r2SCAN+rVV10 gives a Ca$_2$Sn(001)/TaON(100) junction a work of interfacial separation of 1.35 J m⁻², a shortest interatomic distance across the interface of 2.20 Å and a potential step due to the interface dipole of -2.26 eV.

HSE06 gives Mg$_2$Zn$_3$S$_4$Te [R3m, rhombohedral] a theoretical direct band gap of 1.166 eV.